First-principles data

r2SCAN+rVV10 run on Ba₂ClHI₂ [P-4m2] finished: electric field gradient V_zz at Ba = 3.14 ×10²¹ V/m², asymmetry parameter of the electric field gradient at Ba = 1, magnitude of C_Q(Ba) = 17.9 MHz, frequency of the uppermost Ba NQR line = 10.3 MHz, electric field gradient V_zz at H = 0.00 ×10²¹ V/m², electric field gradient V_zz at I = -4.95 ×10²¹ V/m²
r2SCAN+U+rVV10 run on Br₃ClV₂ [C2/m] finished: electric field gradient V_zz at Cl = -3.02 ×10²¹ V/m², asymmetry parameter of the electric field gradient at Cl = 0.48, magnitude of C_Q(Cl) = 5.96 MHz, frequency of the uppermost Cl NQR line = 3.09 MHz